crystal & symmetry & method & result \\
\hline
magnesium indium fluoride (MgInF$_{6}$) & Fm-3m & r2SCAN & DOS within ~0.2 eV of E$_{F}$ 1.298 states/eV per atom \\
cesium manganese indium bromide (CsMnIn$_{2}$Br$_{5}$) & I4/mcm & r²SCAN+U+rVV10 & antiferromagnetic ordering temperature 4.0 K; molecular-field ordering temperature 5.6 K; Curie–Weiss temperature -5.6 K; energy span of the magnon dispersion 0.57 meV; maximum magnon velocity 0.39 km/s; min. magnon speed 0.31 km/s \\